Computed values

formula  space group  method  result
Au4Ag2ZnCd  I4/mmm  HSE06  unit cell volume 280.2 Å³; number of atoms in the cell 16
BaO6SrTaTl  #216  r2SCAN  unit cell volume (40 atoms) 586.9 Å³; volume per atom 14.67 Å³
O3TiZr5  #157  r2SCAN  unit cell volume (Z = 1) 139.3 Å³
LiAlSe2 (lithium aluminum selenide)  #122  MACE-MPA-0 (machine-learned potential)  unit cell volume (Z = 4) 379.4 Å³
O6Si2Zr  #21  PBE  unit cell volume (Z = 2) 314.0 Å³
ordered HgSe0.5Te0.5  #156  revPBE  unit cell volume 139.7 Å³; number of atoms in the cell 4
Cu2InSn  #26  HSEsol+SOC  unit cell volume (8 atoms) 139.3 Å³
BaGaGe  P-6m2  OFR2  unit cell volume (Z = 1) 80.32 Å³
Ba2HfPdO6  Fm-3m  r2SCAN  unit cell volume 542.9 Å³; number of formula units Z 4; volume per atom 13.57 Å³
Al4AsP2Sb  #160  r2SCAN  unit cell volume (hexagonal axes) 556.1 Å³; number of formula units Z 3
Ba8HfO24Zr7  #139  r2SCAN  unit cell volume 1186 Å³; number of formula units Z 2
Cd2MgSe3  #156  PBEsol  unit cell volume 165.2 Å³; number of formula units Z 1; volume per atom 27.53 Å³